DFT results

We ran MS-PBEl on orthorhombic Ti2BC in Amm2, orthorhombic and found that its unit cell volume (Z = 2) is 79.20 Å³ and its volume per atom is 9.900 Å³.